Simulation summary

Crystal & Symmetry & Case & Method & Remark & Result \\
\hline
C$_{2}$PSiV$_{4}$ & P$\bar{6}$m2, hexagonal & - & DFT-r2SCAN & - & elastic constant C$_{11}$ 340 GPa; elastic constant C$_{12}$ 146 GPa; elastic constant C$_{13}$ 173 GPa; elastic constant C$_{33}$ 360 GPa; elastic constant C$_{44}$ 211 GPa \\
TlErF₄ & Cmcm & - & r²SCAN shifted to the HSE06 gap & 4f levels left out & optical absorption edge at 1 μm⁻¹ (direct transitions only) 6.02 eV; calculated onset–gap separation (E$_{onset}$ − E$_{gap}$) 0.61 eV; optical absorption edge at 10 μm⁻¹ (direct transitions only) 6.48 eV; α$_{direct}$ at λ = 589 nm 0.00 per μm; photovoltaic efficiency limit of a 0.5 μm film from direct optical transitions 0.0 % \\
TaNi5 & C2/m & (100) surface, 3.8 Å film & DFT-HSE06 & - & density of states N(E) averaged over approximately E$_{F}$ ± 0.2 eV 0.506 states/eV per atom \\
Ba3As2S7 & C2/c & - & r²SCAN+rVV10 shifted to the HSE06 gap & - & optical absorption edge at 1 μm⁻¹ (direct transitions only) 3.04 eV; calculated onset–gap separation (E$_{onset}$ − E$_{gap}$) 0.04 eV; optical absorption edge at 10 μm⁻¹ (direct transitions only) 3.53 eV; α$_{direct}$ at λ = 589 nm 0.00 per μm; photovoltaic efficiency limit of a 0.5 μm film from direct optical transitions 4.1 % \\
Mg2B2O5 & P21/c & - & DFT-r2SCAN & - & ΔH$_{f}$ -2.85 eV/atom \\
AlIrO$_{6}$Sr$_{2}$ & Fm$\bar{3}$m, cubic & - & DFT-r2SCAN & - & photon-energy span of the optically clear window above the lowest-lying plasmon mode 0.75 eV; CIELAB chroma 12; lightness index L* 41; redness (a*) -7; b* (yellowness/blueness) -9; smallest principal value of ħω_p 0.47 eV \\
Ir$_{6}$Mg$_{5}$Nb & Immm, orthorhombic & - & DFT-r2SCAN & - & g(E$_{F}$) 0.34 per eV per atom \\
AgCl$_{6}$KMo & P$\bar{3}$1c, trigonal & - & r²SCAN+U+rVV10 & - & volume per atom 27.8 Å^3/atom \\
BaGa$_{2}$In$_{2}$ & I4/mmm, tetragonal & (100)-oriented surface, 7.1 Å film & DFT-PBEsol & - & work function 3.85 eV \\
IrO$_{12}$Y$_{6}$ & R$\bar{3}$, rhombohedral & - & GW (G₀W₀@r²SCAN) & - & calculated bandgap 2.15 eV \\
Au$_{4}$InSc & Cmmm, orthorhombic & - & DFT-r2SCAN & - & zz component of the Sc electric-field-gradient tensor in its principal axis system -2.19 ×10²¹ V/m²; η$_{Q}$(Sc) 0.00; magnitude of e²qQ/h at the Sc site 11.6 MHz; highest-frequency Sc NQR line 2.49 MHz; zz component of the In electric-field-gradient tensor in its principal axis system 3.44 ×10²¹ V/m²; η$_{Q}$(In) 0.61 \\
OSc$_{6}$Sn$_{2}$ & P$\bar{3}$m1, trigonal & 119Sn Mössbauer parameters & DFT-r2SCAN & - & Sn IS vs. CaSnO$_{3}$ or SnO$_{2}$ 1.55 mm/s; electric quadrupole splitting at the tin nucleus -0.12 mm/s; zz component of the Sn electric-field-gradient tensor in its principal axis system 1.43 ×10²¹ V/m²; η$_{Q}$(Sn) 0.00 \\